tetragonal Ba2V2Se2OF2 (I4/mmm, no. 139), ε_[100] = +1.5%, uniaxial by r²SCAN (remark: not the ground state; doubtful: two programs disagree under PBEsol) -> c-axis length 18.87 Å, mean nearest-neighbour (NN) spacing 2.495 Å, smallest first-neighbour distance of fluorine 2.632 Å, longest F bond length in the first coordination shell 3.049 Å, average transverse strain -0.491 %